According to DFT-PBE, Li<sub>6</sub>SiWO<sub>8</sub> in No. 6 has a volume of the conventional unit cell of 174.3 Å³ and a number of formula units Z of 1.
At the DFT-HSE06 level, Ag<sub>5</sub>Sc in No. 12 shows a unit cell volume (12 atoms) of 219.3 Å³.
According to B3LYP, gamma-Si<sub>3</sub>N<sub>4</sub> in No. 227 has a conventional cell volume of 467.0 Å³ and a number of atoms in the cell of 56.
According to DFT-r2SCAN, Sn<sub>2</sub>AgAu<sub>2</sub> in No. 164 has a cell volume V of 112.5 Å³, a number of formula units Z of 1 and a volume per atom of 22.50 Å³.
At the DFT-r2SCAN level, Tb2PtGa4Si2 in I4/mmm shows a unit cell volume of 344.3 Å³, a number of atoms in the cell of 18 and a volume per atom of 19.13 Å³.
According to DFT-r2SCAN, CuRh3O6 in Cmmm has a cell volume V (Z = 2) of 217.4 Å³.
According to DFT-PBEsol, Al<sub>3</sub>N<sub>2</sub>As in No. 36 has a cell volume of 322.6 Å³ and a number of formula units Z of 4.
At the rigid-ion Morse (force field) level, TiO<sub>2</sub> in No. 154 shows a unit cell volume (Z = 3) of 172.7 Å³ and a volume per atom of 19.19 Å³.
According to DFT-r2SCAN, SnCd<sub>2</sub>GeN<sub>4</sub> in No. 82 has a cell volume (16 atoms) of 228.8 Å³.
According to DFT (LDA), β-TaNO has a volume of the unit cell of 125.1 Å³, a number of formula units Z of 4 and a volume per atom of 10.43 Å³.
According to DFT (LDA), Cs2Ba3(P2O7)2 in P212121 has a unit-cell volume (92 atoms) of 1529 Å³.
At the WC level, wurtzite GaSb in P63mc shows a volume of the unit cell (Z = 2) of 116.2 Å³.
According to DFT-PBE, FePt in P-6m2 has a unit cell volume of 28.23 Å³, a number of atoms in the cell of 2 and a volume per atom of 14.12 Å³.
According to r2SCAN+rVV10, Ni<sub>2</sub>O<sub>3</sub> in No. 148 has a cell volume V (hexagonal axes) of 266.1 Å³ and a number of atoms in the cell of 30.
At the DFT-r2SCAN level, Ti4Ir2C3 in P-3m1 shows a unit-cell volume of 106.3 Å³ and a number of formula units Z of 1.
According to rVV10, MnNb2S6 in C2/m (remark: not the ground state) has a unit-cell volume of 356.5 Å³ and a number of atoms in the cell of 18.